DFT results

Formula, Symmetry, System, experiment, Functional, Remark, Result
S4I2O15, P1, electrons, -, r2SCAN + spin-orbit coupling, -, Seebeck coefficient at 300 K (doping 1e+18 per cm³) -692 μV/K; Seebeck coefficient at 300 K (doping 1e+19 per cm³) -494 μV/K; Seebeck coefficient at 300 K (doping 1e+20 per cm³) -294 μV/K; Seebeck coefficient at 300 K (doping 1e+21 per cm³) -79 μV/K
Fe1 Ni3, Pmmn, -, -, r2SCAN, -, mean Bader charge (Fe) 0.50 e; mean Bader charge (Ni) -0.17 e
SrIrIn3, Imma, -, -, r2SCAN, -, formation energy -0.4 eV per atom
Ce1 Na3 S6 Sb2, C2/m, -, -, HSE06, -, theoretical band gap 2.4 eV
In1 Pd1 Ti6, Pm-3, "Au incorporated on the Pd sublattice (Au_Pd), 1 in every 4 substituted", -, r2SCAN, -, lattice constant a 5.139 Å; mean distance from the doped site to its 12 nearest neighbours 2.873 Å; change in volume per atom 0.302 %
Al1 Ca1 F6, Fm-3m, +1.5% strain applied along the [111] axis, -, HSE06, -, theoretical band gap 0.0 eV
Cu1 Ga5 Te8, C2, -, -, r2SCAN+rVV10, -, nearest neighbours (Cu–Te) 2.56 Å; nearest neighbours (Ga–Te) 2.59 Å
w-indium(III) nitride, -, shear strain of +3% between the [1-100] and [0001] directions, -, PET-OMAD-S (machine-learned potential), -, lowest optical phonon at the zone centre (negative if imaginary) 79.96 cm⁻¹
Pm-3m LaZn(100) on I-4 ZnGa2Te4(100), -, -, -, r2SCAN+rVV10, this method failed a lab check: work of separation, work of separation 1.80 J/m²
Hg2 Mg1 S5 Se1 Zn3, Cm, -, -, MVS, -, hole mass (harmonic mean over directions) 0.486 m_e
Mg2 Ni2 Sc3, -, "(110) film, ~11 Å thick, indexed on the ordered crystal's axes, outermost Mg replaced by In", -, HSEsol, -, work function 4.0 eV
Ca4In2Ga, R-3m, -, -, r2SCAN, -, unscreened plasma energy of free electrons 2.65 eV; least unscreened plasma energy over polarisations 2.32 eV; lowest plasmon 10.27 eV; plasmonic quality −ε1/ε2 at 633 nm 0.65; sunlight absorbed by an opaque piece 38 %; daylight through a 10 nm film 35 %
Ba2 Fe1 O6 W1, Immm, -, -, r2SCAN+U, -, mean Bader basin volume (Ba) 21.3 Å³; mean Bader basin volume (Fe) 9.3 Å³; mean Bader basin volume (W) 8.4 Å³; mean Bader basin volume (O) 12.6 Å³
Cd4 Mg1 S5, R3m, electrons, -, HSE06 + spin-orbit coupling, -, Seebeck coefficient at 300 K (doping 1e+18 per cm³) -286 μV/K; Seebeck coefficient at 300 K (doping 1e+19 per cm³) -116 μV/K; Seebeck coefficient at 300 K (doping 1e+20 per cm³) -29 μV/K
vanadium(III) bromide, P-1, at 600 kelvin, -, r2SCAN+U+rVV10, -, median speed (heat carriers along the worst direction) 1.1 km/s; median lifetime (heat carriers along the worst direction) 6.4 ps
Ca1 Pd6 Sn4, P-6m2, -, -, r2SCAN, -, elastic constant (C11) 148 GPa; elastic constant (C12) 115 GPa; elastic constant (C13) 99.5 GPa; elastic constant (C33) 140 GPa; elastic constant (C44) 29.0 GPa
HfZr2Ni2Pd2As4, Pm, -, -, r2SCAN, -, resistivity times mean free path along worst axis 188 ×10⁻¹⁶ Ω m²
Al3 Cu2 Ir1, P4/mmm, -, -, rev-vdW-DF2, -, density of states within about 0.4 eV of the Fermi level 0.320 states/eV per atom
CuMoO4-III, P-1, -, -, r2SCAN+U, -, largest atomic moment 0.72 μB; magnetisation 0.00 T; lead of parallel spins over the best other order -12 meV per magnetic atom
MgIn2Se4, R-3m, holes, -, HSE06 + spin-orbit coupling, -, "highest power factor over relaxation time (with a coefficient of at least 100 microvolt per K, 300 K) 6.4 ×10¹⁰ W/(m K² s)"
HgZn2SeTe2, P2, -, -, PBEsol, -, volume 25 Å³ per atom
pyrite-type palladium diantimonide, -, -, -, PBEsol + spin-orbit coupling, -, phonon energy below which half of the resistivity at 77 K lies 10 meV
Ba4 O12 Pd3 Y1, R-3m, -, -, r2SCAN, -, states at the Fermi level per eV per atom of its element (Ba 5d) 0.070; states at the Fermi level per eV per atom of its element (Y 4d) 0.021; states at the Fermi level per eV per atom of its element (Pd 4d) 0.86; states at the Fermi level per eV per atom of its element (O 2p) 0.47
loellingite FeAs2(101) deposited on cubic CsAu(100), -, -, -, r2SCAN+rVV10 with HSE06 band edges, -, valence offset (film less substrate) 0.69 eV; conduction offset (film less substrate) 0.94 eV
ilmenite sodium niobium oxide, -, -, "NaNbO3 (lueshite, Pbcm): density = 4.44 g/cm³", LDA, -, density 4.45 g/cm³; energy above competing phases 15 meV/atom
Al3 Rh4 Zn1, I4/mmm, -, -, r2SCAN, -, field gradient Vzz (Rh) -1.09 ×10²¹ V/m²; field gradient's asymmetry (Rh) 0.89; field gradient Vzz (Zn) 0.03 ×10²¹ V/m²
SrRu2O6, P-31m, at 300 K, -, r2SCAN, -, median speed (heat carriers along the best direction) 2.2 km/s; median lifetime (heat carriers along the best direction) 8.6 ps
Au2 Bi2 Pt1 Sn2, C2/m, -, -, r2SCAN, -, field gradient Vzz (Sn) 18.4 ×10²¹ V/m²; field gradient's asymmetry (Sn) 0.65; field gradient Vzz (Bi) -39.0 ×10²¹ V/m²; field gradient's asymmetry (Bi) 0.40; quadrupole coupling size (Bi) 398 MHz; highest NQR line (Bi) 65.5 MHz
calcium tungsten oxide, I4_1/a, -, "Debye temperature = 348.1 K (tetragonal, 295 K, from elastic constants, Hill average of single-crystal elastic constants)", HSE06+D3, -, Debye temperature 351 K
MgPtCuZn, I-4m2, -, -, r2SCAN, -, volume 14 Å³ per atom
Cu2 Dy1 In1 O4, P-3m1, -, -, r2SCAN, -, electron effective mass 0.54 electron masses
BaSrAu2, Amm2, -, -, r2SCAN, -, permittivity at 633 nm (ε1) -4.1; permittivity at 633 nm (ε2) 5.4